Zr2Ni2Al in P4/mbm was studied in DFT (r2SCAN), where its nearest neighbours (Ni–Ni) equals 2.51 Å, its nearest neighbours (Zr–Ni) equals 2.58 Å and its nearest neighbours (Ni–Al) equals 2.76 Å.
Within hybrid DFT (HSE06), Ba4Ga2O7 in P21/c is found to have a computed band gap of 5.04 eV.